TiPd3Al2 [P4/mmm] by r²SCAN => energy above hull (E_hull) 31 meV atom⁻¹, cohesive energy 4.82 eV atom⁻¹, N(E_F) 0.57 per eV per atom, γ_bare 8.04 mJ/(mol K²), density ρ 7.94 g/cm3
CrMnCo2 [#123] by r²SCAN => energy above hull (E_hull) 169 meV atom⁻¹, cohesive energy 3.99 eV atom⁻¹, N(E_F) 0.90 per eV per atom, γ_bare 8.44 mJ/(mol K²), density ρ 8.16 g/cm3
SrRhGa [#62] by r²SCAN => energy above hull (E_hull) 101 meV atom⁻¹, cohesive energy 3.96 eV atom⁻¹, N(E_F) 0.42 per eV per atom, γ_bare 2.97 mJ/(mol K²), density ρ 6.79 g/cm3
Sr2Rh5B4 [#69] by r²SCAN => energy above hull (E_hull) 1 meV atom⁻¹, cohesive energy 5.69 eV atom⁻¹, N(E_F) 0.41 per eV per atom, γ_bare 10.7 mJ/(mol K²), density ρ 7.76 g/cm3
Ni2CuAgN [#123] by r²SCAN => energy above hull (E_hull) 43 meV atom⁻¹, cohesive energy 4.14 eV atom⁻¹, N(E_F) 0.48 per eV per atom, γ_bare 5.60 mJ/(mol K²), density ρ 9.02 g/cm3
CsCoRu2O8 [#148] by r2SCAN+U => energy above hull (E_hull) 86 meV atom⁻¹, N(E_F) 0.67 per eV per atom, γ_bare 19.0 mJ/(mol K²), density ρ 4.26 g/cm3
PaRuGa2 [#11] by r²SCAN => energy above hull (E_hull) 4 meV atom⁻¹, cohesive energy 5.16 eV atom⁻¹, N(E_F) 0.67 per eV per atom, γ_bare 6.32 mJ/(mol K²), density ρ 10.81 g/cm3, formation energy per atom including spin-orbit coupling -0.576 eV atom⁻¹
Y2ZrIr2 [#71] by r²SCAN => energy above hull (E_hull) 48 meV atom⁻¹, cohesive energy 6.46 eV atom⁻¹, N(E_F) 0.73 per eV per atom, γ_bare 8.55 mJ/(mol K²), density ρ 9.77 g/cm3, formation energy per atom including spin-orbit coupling -0.813 eV atom⁻¹